{"formula": "rhombohedral LaPdCuIn", "sg": "No. 160", "xc": "r²SCAN", "Fermi-level density of states [per eV per atom]": 0.79}
{"formula": "tetragonal LaYBiO₂", "sg": "No. 107", "xc": "r²SCAN", "Fermi-level density of states [per eV per atom]": 0.14}